CrMnCoO4 (#91) was studied in r²SCAN+U, where its elastic constant (C11) equals 312 GPa, its elastic constant (C12) equals 99.7 GPa, its elastic constant (C13) equals 144 GPa, its elastic constant (C33) equals 248 GPa, its elastic constant (C44) equals 87.4 GPa and its elastic constant (C66) equals 39.3 GPa.